compound; case; method; interface segregation energy E_seg with respect to bulk Si [eV]; interface segregation energy E_seg with respect to bulk Ge [eV]; partitioning energy (bulk Ge minus bulk Si) [eV]
P in place of Ge or Si at the interface of Ge on Si(110); 1.59×10¹⁴ per cm²; r²SCAN; 0.03; -0.07; 0.10